Simulation summary

* tetragonal Li2Ag6Al intermetallic [#136]: r2SCAN, harmonic ratio of upper to lower edge energy of the lowest-energy phonon gap with the r2SCAN meta-GGA (taken as 1 if gapless) 1.36, zero-point energy (r2SCAN) 30.0 meV atom⁻¹, S_vib(298 K, r2SCAN) 331.2 J/(mol K)